Sc₂Ge₂SeS₄ in P3m1 by rev-vdW-DF2 → unit cell volume 190.1 Å³, number of formula units Z 1, volume per atom 21.12 Å³
CaMgSnPBr₃ in Pmmm by SCAN → unit cell volume (Z = 1) 192.8 Å³, volume per atom 27.55 Å³
LiPd2Bi in Fm-3m by r2SCAN+rVV10 → unit cell volume 269.9 Å³, number of atoms in the cell 16
L10 MnGa by CHGNet 0.3.0 (machine-learned potential) → unit cell volume (2 atoms) 27.14 Å³, volume per atom 13.57 Å³
Cu2FeF6 in P21/c by r2SCAN+U → unit cell volume 220.1 Å³, number of formula units Z 2
GeS (germanium(II) sulfide) in P6₃mc by DFT-LDA → unit cell volume 93.21 Å³, number of atoms in the cell 4
Pb₂SnTiO₆ in P4/mmm by DFT (r2SCAN) → unit cell volume 129.3 Å³, number of atoms in the cell 10
Ba4Hf3RuO12 in P4/mmm by SevenNet-l3i5 (machine-learned potential) → unit cell volume (Z = 1) 289.7 Å³
V3ReS4Se4 in P-6m2 by PBE+D3(BJ) → unit cell volume (Z = 1) 215.8 Å³, volume per atom 17.99 Å³
TiTaO₄ in Cmmm by DFT (PBEsol) → unit cell volume 133.2 Å³, number of formula units Z 2, volume per atom 11.10 Å³
Pb₂Si₃C₄Ge in R3m by rev-vdW-DF2 → unit cell volume (hexagonal axes) 461.6 Å³, number of formula units Z 3
Ti5Ni3 in P4/mmm by r2SCAN+rVV10 → unit cell volume (Z = 1) 112.9 Å³, volume per atom 14.12 Å³
Cs₂PBr₅ in I4mm by r2SCAN+rVV10 → unit cell volume (Z = 2) 596.3 Å³
Ta₂RuAl₃ in R3̄m by hybrid DFT (HSE06) → unit cell volume (hexagonal axes) 273.9 Å³, number of formula units Z 3
ZnHgSe2 in P-4m2 by PBEsol+U → unit cell volume 204.9 Å³, number of formula units Z 2
YLuSc₂Ta₄O₁₆ in C2 by MACE-MPA-0 (machine-learned potential) → unit cell volume 568.3 Å³, number of atoms in the cell 48, volume per atom 11.84 Å³